crystal  theory  remark  electronic contribution to the film's out-of-plane dielectric constant
SiO2/Si1−xGex (x = 0.25) (001) stack  r2SCAN+rVV10  not checked against measurements  2.09